Calculated properties

Mn₂Na₃O₆Sb (C2/m) was studied in DFT-PBEsol (remark: doubtful: the gap is so narrow that the bands may be inverted), where its CBM effective mass equals 0.39 m0.
B₄Mg (Pnma) was studied in DFT-HSE06, where its CBM effective mass equals 0.44 m0.
Within DFT-r2SCAN, Pb₄SeTe₅Zn₂ (P3m1) (remark: doubtful: this method may have relaxed the cell to another structure than the given one) is found to have a CBM effective mass of 0.22 m0.
TlInF2 (Amm2) was studied in DFT-r2SCAN, where its CBM effective mass equals 0.47 m0.
As₂AuK₄Rb (R3̄m) was studied in DFT-PBEsol, where its CBM effective mass equals 0.21 m0.
Within DFT-HSE06, BaBiHgNa (F4̄3m) ((111) in-plane biaxial strain of +0.5%) (remark: doubtful) is found to have a CBM effective mass of 0.39 m0.
BaMgSe₃Sr (Pnma) was studied in r2SCAN+rVV10, where its CBM effective mass equals 0.49 m0.
Pb3CdSe2Te2 (R-3m) (on the lattice of Pb3ZnSe2Te2) was studied in DFT-PBEsol (remark: doubtful), where its CBM effective mass equals 0.14 m0.
C₁₅H₁₃IN₂OS (P1̄) was studied in r2SCAN+rVV10, where its CBM effective mass equals 5.10 m0.
Within r2SCAN+rVV10, Cs3Cd2GeBr9 (P-3m1) is found to have a CBM effective mass of 0.25 m0.
CoNb₂O₆ (C2/m) was studied in r2SCAN+U, where its CBM effective mass equals 1.70 m0.
MgO₆Zn₅ (C222) was studied in vdW-DF-cx, where its CBM effective mass equals 0.19 m0.
Within MS1, Ag₃C₆CdKN₆ (P312) ((0001) in-plane biaxial strain of +1.5%) is found to have a CBM effective mass of 0.63 m0.
Within DFT-r2SCAN, InCmS3 (Pmc21) is found to have a CBM effective mass of 0.78 m0.
Within mBJ, ordered ZnSe₀.₂Te₀.₈ (Cm) (+1% axial strain in the [001] direction) is found to have a CBM effective mass of 0.17 m0.
AgCl₃Li₂ (Immm) was studied in DFT-PBEsol, where its CBM effective mass equals 0.41 m0.
Within r2SCAN+rVV10, HNS₇ (Pnma) is found to have a CBM effective mass of 1.80 m0.
C₃₀H₃₆Cl₄Mn₂N₆ (P1̄) was studied in r2SCAN+rVV10, where its CBM effective mass equals 15.00 m0.
Within DFT-HSE06, Ca₃N₈Ru₂Sr₅ (P1) (remark: doubtful) is found to have a CBM effective mass of 1.08 m0.
Within DFT-PBEsol, Cs₃FO₄Se (I4/mcm) is found to have a CBM effective mass of 0.53 m0.
Within DFT-r2SCAN, KPS (P2₁/m) (remark: doubtful) is found to have a CBM effective mass of 0.38 m0.
CaO₆RaSeSr (F4̄3m) was studied in DFT-r2SCAN, where its CBM effective mass equals 0.53 m0.
AlNaSe₄Si (I4̄) was studied in DFT-HSE06, where its CBM effective mass equals 0.79 m0.
Within DFT-r2SCAN, CsF₅LaNa (C2/c) is found to have a CBM effective mass of 0.60 m0.
C3H6P2O3 (Pmn21) was studied in r2SCAN+rVV10, where its CBM effective mass equals 2.60 m0.
Within r2SCAN+U, layered perovskite F₄K₂Mn is found to have a CBM effective mass of 0.56 m0.
Within DFT-r2SCAN, F₆LiNb (R3̄) is found to have a CBM effective mass of 31.00 m0.
Within r2SCAN+U, CsLuNiO₃ (Cmcm) is found to have a CBM effective mass of 6.10 m0.
RbGaPH (P3m1) was studied in DFT-r2SCAN, where its CBM effective mass equals 0.18 m0.
Within r2SCAN+U, MnO₆OsSb₂ (P2₁/c) is found to have a CBM effective mass of 2.30 m0.
Within DFT-r2SCAN, RbH2PO3Se (Cm) is found to have a CBM effective mass of 0.44 m0.
I₆RbSbZn (P312) was studied in SCAN+rVV10, where its CBM effective mass equals 1.23 m0.